At the PBE level, Sc3V2Si3 [P63/mcm] shows a net magnetic moment of 0.00 μB/formula unit.

At the r2SCAN level, orthorhombic Y-Sn compound YSn3 [Cmcm, no. 63] shows a net magnetic moment of 0.00 μB/formula unit.